{"formula": "cesium lithium chloride CsLiCl2", "sg": "P4/nmm", "xc": "r²SCAN0", "net moment [μB/atom]": 0.00}